Calculated properties

Formula & Space group & Theory & Result \\
\hline
La$_{4}$AuAsTe$_{2}$ & P2/m, no. 10 & r²SCAN+rVV10 & energy above hull 57 meV/atom; cohesive energy 5.17 eV/atom; states at Fermi level 0.72 per eV per atom; unenhanced Sommerfeld coefficient 13.52 mJ/(mol K²); density 7.08 g/cm³; formation energy with spin-orbit coupling -1.584 eV/atom \\
Sr$_{6}$CrRu$_{2}$O$_{12}$ & C2/m, no. 12 & r²SCAN+U & energy above hull 6 meV/atom; states at Fermi level 0.34 per eV per atom; unenhanced Sommerfeld coefficient 16.8 mJ/(mol K²); density 5.67 g/cm³ \\
Sr4Ag2N & I4/mmm & r2SCAN & energy above hull 80 meV/atom; cohesive energy 2.91 eV/atom; states at Fermi level 0.44 per eV per atom; unenhanced Sommerfeld coefficient 7.35 mJ/(mol K²); density 4.48 g/cm³ \\
SrRh$_{3}$BAs & Cmcm, no. 63 & r2SCAN & energy above hull 89 meV/atom; cohesive energy 5.13 eV/atom; states at Fermi level 0.33 per eV per atom; unenhanced Sommerfeld coefficient 4.68 mJ/(mol K²); density 7.81 g/cm³ \\
Tm5Ni2In4 & Pbam & r2SCAN & energy above hull 0.0 meV/atom; states at Fermi level 0.55 per eV per atom; unenhanced Sommerfeld coefficient 14.2 mJ/(mol K²); density 9.67 g/cm³ \\
Ti$_{2}$Ni$_{3}$Pt$_{3}$ & Pmmm, no. 47 & r2SCAN & energy above hull 5 meV/atom; cohesive energy 5.78 eV/atom; states at Fermi level 0.18 per eV per atom; unenhanced Sommerfeld coefficient 3.36 mJ/(mol K²); density 13.37 g/cm³; formation energy with spin-orbit coupling -0.732 eV/atom \\
Mg$_{2}$Pd$_{2}$AgZn$_{5}$ & P4/mbm, no. 127 & r2SCAN & energy above hull 70 meV/atom; cohesive energy 2.50 eV/atom; states at Fermi level 0.29 per eV per atom; unenhanced Sommerfeld coefficient 6.9 mJ/(mol K²); density 7.22 g/cm³ \\
Zr$_{6}$MoRu$_{5}$ & Cmmm, no. 65 & r2SCAN & energy above hull 16 meV/atom; cohesive energy 6.54 eV/atom; states at Fermi level 0.38 per eV per atom; unenhanced Sommerfeld coefficient 10.8 mJ/(mol K²); density 9.10 g/cm³ \\
LaAu$_{2}$Sn$_{3}$ & C2/m, no. 12 & r2SCAN & energy above hull 61 meV/atom; cohesive energy 3.92 eV/atom; states at Fermi level 0.30 per eV per atom; unenhanced Sommerfeld coefficient 4.26 mJ/(mol K²); density 9.73 g/cm³; formation energy with spin-orbit coupling -0.510 eV/atom \\
YFeSb2 & P4/nmm & r2SCAN & energy above hull 108 meV/atom; cohesive energy 4.06 eV/atom; states at Fermi level 0.35 per eV per atom; unenhanced Sommerfeld coefficient 3.28 mJ/(mol K²); density 6.98 g/cm³; formation energy with spin-orbit coupling -0.591 eV/atom \\
Hf2GaAl & P21/m & r2SCAN & energy above hull 39 meV/atom; cohesive energy 5.29 eV/atom; states at Fermi level 0.52 per eV per atom; unenhanced Sommerfeld coefficient 4.88 mJ/(mol K²); density 10.19 g/cm³; formation energy with spin-orbit coupling -0.501 eV/atom \\
Ti$_{3}$NTe & Cmcm, no. 63 & r2SCAN & energy above hull 120 meV/atom; cohesive energy 5.31 eV/atom; states at Fermi level 0.77 per eV per atom; unenhanced Sommerfeld coefficient 9.00 mJ/(mol K²); density 6.30 g/cm³; formation energy with spin-orbit coupling -1.087 eV/atom \\
YScAsTe & R3m, no. 160 & r²SCAN+rVV10 & energy above hull 64 meV/atom; cohesive energy 5.14 eV/atom; states at Fermi level 0.53 per eV per atom; unenhanced Sommerfeld coefficient 5.04 mJ/(mol K²); density 5.66 g/cm³; formation energy with spin-orbit coupling -1.610 eV/atom \\
YbPdZn & Pnma & r2SCAN & energy above hull 0.0 meV/atom; cohesive energy 3.27 eV/atom; states at Fermi level 0.67 per eV per atom; unenhanced Sommerfeld coefficient 4.74 mJ/(mol K²); density 9.92 g/cm³; formation energy with spin-orbit coupling -0.747 eV/atom \\
Ba$_{2}$RhPd$_{3}$In$_{4}$ & P$\bar{4}$m2, no. 115 & r2SCAN & energy above hull 31 meV/atom; cohesive energy 3.77 eV/atom; states at Fermi level 0.67 per eV per atom; unenhanced Sommerfeld coefficient 15.9 mJ/(mol K²); density 7.87 g/cm³ \\
Hf$_{2}$V$_{3}$Fe & P6$_{3}$/mmc, no. 194 & r2SCAN & energy above hull 7 meV/atom; cohesive energy 5.33 eV/atom; states at Fermi level 0.78 per eV per atom; unenhanced Sommerfeld coefficient 10.98 mJ/(mol K²); density 9.94 g/cm³; formation energy with spin-orbit coupling -0.096 eV/atom \\